Compound  Space group  Method  Remark  Net magnetic moment [μB/formula unit]
Li3IBr2  Cmc21  r2SCAN meta-GGA  -  0.00
EuHg2  P6/mmm, hexagonal  r2SCAN meta-GGA  other calculations of this phase find no net moment  7.03
Heusler AlMn2V  Fm-3m, cubic  r2SCAN meta-GGA  doubtful  4.17
CoCu2Se3  P-3m1, trigonal  r2SCAN+rVV10  -  0.00
Au3IS  R3m, rhombohedral  rev-vdW-DF2  -  0.00
LuN2Ta2  P-3m1, trigonal  r2SCAN meta-GGA  -  0.00
BeHgO2  Immm, orthorhombic  r2SCAN+rVV10  -  0.00
CrMn2Pd  Fm-3m, cubic  LDA (VWN)  doubtful  4.45